Simulation summary

Mg3BeSi2O8 in R3 by r2SCAN → mean linear thermal expansion at 300 K in the full quasi-harmonic approximation by r2SCAN 1.7 10⁻⁶/K, share of the positive part of the expansion at 300 K that modes with a negative Grüneisen parameter cancel, by r2SCAN 50 %, thermoelastic relaxation strength at 300 K by r2SCAN 0.42 parts per thousand